First-principles data

- Ba3Pb3TiNb4O18 in R3m: HSE06 calculated band gap 3.73 eV